First-principles data

RhMo2Te4 (P-1, #2) | r2SCAN+rVV10 | cell volume V (Z = 4): 704.5 Å³
Ca2HfO4 (Pbam, #55) | r2SCAN0 | cell volume V: 181.9 Å³ | number of atoms in the cell: 14